Task: estimate the r2SCAN result for monoclinic barium lutetium niobium oxide Ba2LuNbO6 [P21/c].
Answer: unit cell volume (20 atoms) 297.6 Å³